Ba4PSe2Br (space group P2/m)
functional: r2SCAN+rVV10
DOS effective mass m<sub>d</sub>* of the conduction band: 0.53 mₑ
electron effective density of states (Nc) at 300 K: 9.8e+18 cm^-3
energy distance from the lowest conduction band to the next: 1.19 eV
effective hole mass: 0.79 mₑ
DOS effective mass m*<sub>DOS</sub> (holes): 1.1 mₑ
effective valence band density of states (300 K): 2.7e+19 cm^-3